Within PET-MAD-S 1.6 (machine-learned potential), Si3Ge5 [P-43m] is found to have a unit cell volume of 174.1 Å³ and a number of formula units Z of 1.

Within DFT-r2SCAN, ZrTe [P4/nmm] is found to have a unit cell volume of 105.4 Å³ and a number of atoms in the cell of 4.

Within PET-OMat-S (machine-learned potential), Hf2ZrMo3N6 [P-62m] is found to have a volume of the conventional unit cell (Z = 1) of 131.9 Å³ and a volume per atom of 10.99 Å³.

Within r2SCAN+rVV10, Pb3Sn [Pm-3m] is found to have a unit cell volume (4 atoms) of 118.9 Å³.

Li2SrLaMgScN4 [P21] was studied in DFT-r2SCAN, where its unit cell volume (Z = 2) equals 288.2 Å³.

Within PET-MAD-S 1.6+D3(BJ) (machine-learned potential), Ga8SeS7 [Cm] is found to have a conventional cell volume of 695.5 Å³, a number of formula units Z of 2 and a volume per atom of 21.74 Å³.

perovskite CaPdH3 was studied in SevenNet-l3i5 (machine-learned potential), where its unit cell volume (Z = 1) equals 51.77 Å³.

Fe2Ir3 [R-3m] was studied in PET-OMat-S (machine-learned potential), where its unit cell volume (hexagonal axes, 15 atoms) equals 204.0 Å³.